Calculated properties

We ran mBEEF on triclinic AlPOTe₃ (space group P1) and found that its unit-cell volume is 186.5 Å³ and its number of formula units Z is 1.